Sr2Pd4Ge3Bi (P-4m2, No. 115) by r²SCAN => calculated band gap 0.0 eV
calcium chromium sulfide CaCr2S4 (Imma, No. 74) by r²SCAN => energy above hull (E_hull) 51 meV per atom, cohesive energy of the solid 4.38 eV per atom, volumetric mass density 3.31 g cm⁻³
Cu2HgSiS4 (Pmn21), Cu vacancy, in the growth that favours it most by r²SCAN with HSE06 band edges => midgap formation energy 0.09 eV
potassium manganese chloride K5MnCl8 (Cmmm, No. 65) by r²SCAN+U+rVV10 => K 3p PDOS per atom integrated over occupied states 6.0, mean energy of the filled potassium 3p states measured from the valence band edge -11.55 eV, Mn 3d PDOS per atom integrated over occupied states 5.0, mean energy of the filled manganese 3d states measured from the valence band edge -3.65 eV, Cl 3p PDOS per atom integrated over occupied states 5.7, mean energy of the filled chlorine 3p states measured from the valence band edge -1.43 eV
potassium palladium selenide K2PdSe10 (Pbam, No. 55) by PBE0 => heat of formation -0.5 eV per atom
CuCoP2O7 (P1, No. 1) by r²SCAN+U => electric field gradient (EFG) V_zz at copper nuclei -18.1 ×10²¹ V/m², Cu quadrupolar asymmetry parameter η_Q 0.49, magnitude of the Cu quadrupole coupling constant 96.2 MHz, highest nuclear quadrupole resonance frequency of copper 50.0 MHz, electric field gradient (EFG) V_zz at cobalt nuclei 8.76 ×10²¹ V/m², Co quadrupolar asymmetry parameter η_Q 0.83
copper manganese oxide Cu2Mn3O8 (C2/m, No. 12) by r²SCAN+U => electron effective mass at 40° from c* 2.4 m₀, electron effective mass along b 3.4 m₀, conduction-band effective mass at 40° from the a axis 39 m₀
C2H6BiN9OS (P-1, No. 2) by HSE06 => calculated direct gap E_g^dir 3.88 eV, calculated band gap with SOC 3.11 eV, calculated direct gap E_g,dir with spin-orbit coupling included 3.25 eV
ZnSiAsP (Cc, No. 9), V_P, optimal growth conditions for forming the defect by r²SCAN with HSE06 band edges => midgap formation energy 2.52 eV
Cu3NbS3Se (R3m, No. 160), neutral V_S, supercell size: 32 atoms by r²SCAN => average outward relaxation of the first-neighbor shell around the defect 0.012 Å, greatest distance moved by any host atom 0.127 Å
yttrium tin bismuth selenide Y4SnBiSe2 (P2/m, No. 10) by r²SCAN+rVV10 => density of states at the Fermi level with spin-orbit coupling 0.27 per eV per atom
intermetallic Pd2AuGaSn (P3m1, No. 156) by PBEsol (remark: doubtful: the cell is unstable against strain in DFT) => elastic stiffness coefficient c11 163.6 GPa, elastic stiffness coefficient c12 124.5 GPa, elastic stiffness coefficient c13 92.31 GPa, elastic stiffness coefficient c33 210.5 GPa, elastic stiffness coefficient c44 -31.55 GPa
BaPtPb3 (I4mm) by HSE06 => heat of formation -0.6 eV per atom
DyWO4Br (P-1, No. 2) by r²SCAN => elastic stiffness constant C11 91.1 GPa, elastic stiffness constant C12 17.3 GPa, elastic stiffness constant C13 38.0 GPa, elastic stiffness constant C22 129 GPa, elastic stiffness constant C23 22.9 GPa, elastic stiffness constant C33 118 GPa
BaSiN2 (Cmce, No. 64), Si_i by r²SCAN with HSE06 band edges (remark: further charges may be stable) => ZPL (h⁺ capture at q = 0) 2.58 eV, relaxation energy for hole capture in charge state 0 0.56 eV, vertical emission energy for radiative hole capture by the 0 state 2.02 eV, emission FWHM at 300 K for hole capture in charge state 0 0.49 eV
iron nickel phosphide Fe6NiP4 (P-6m2, No. 187) by r²SCAN => electronic density of states at the Fermi level N(E_F) 0.51 per eV per atom
CaPO3 (P21/c) by r²SCAN shifted to the HSE06 gap => direct absorption onset at α = 1 μm⁻¹ 7.16 eV, calculated absorption onset relative to the band gap 0.19 eV, direct absorption onset at α = 10 μm⁻¹ 7.42 eV, optical absorption coefficient for vertical transitions at a wavelength of 589 nm 0.00 per μm, limiting efficiency of a 0.5-micrometre-thick solar cell based on the direct absorption spectrum 0.0 %
Nb2Mo2AlC3 (P63/mmc) by r²SCAN => elastic stiffness constant C11 448 GPa, elastic stiffness constant C12 143 GPa, elastic stiffness constant C13 140 GPa, elastic stiffness constant C33 383 GPa, elastic stiffness constant C44 105 GPa
LaYCu2O2S2 (P4mm, No. 99) by r²SCAN => magnitude of the O quadrupole coupling constant 0.918 MHz, highest nuclear quadrupole resonance frequency of oxygen 0.268 MHz
scandium rhodium iridium silicide ScRhIrSi2 (I-4m2, No. 119) by r²SCAN => compression modulus 188 GPa
Ga2Si2O7 (P2_1/c, No. 14), H_i, optimal growth conditions for forming the defect by r²SCAN with HSE06 band edges => midgap formation energy 0.53 eV
ordered Sc0.5Al0.5N (Pmmn, No. 59), uniaxial strain ∥ [100]: +3%, transverse dimensions constant by HSE06 => calculated direct band gap 2.091 eV
BeAgAuGeO4 (I-4, No. 82) by LDA => DOS within ~0.4 eV of E_F 0.350 states/eV per atom
AlB2N3 (P3m1, No. 156) by PBEsol => lowest optical-branch frequency at the BZ center (negative for an imaginary mode) 235.1 cm^-1, isotropic average of the lattice thermal conductivity tensor at 300 K 126.4 W m⁻¹ K⁻¹, lattice thermal conductivity perpendicular to the c axis at 300 K 143.5 W m⁻¹ K⁻¹, Tr(κ_L)/3 at 300 K with zero isotopic mass variance 135.7 W m⁻¹ K⁻¹